Task: estimate the r2SCAN result for BiAgSr (space group P6_3/mmc, No. 194).
Answer: unit-cell volume 181.6 Å³, number of atoms in the cell 6 and volume per atom 30.26 Å³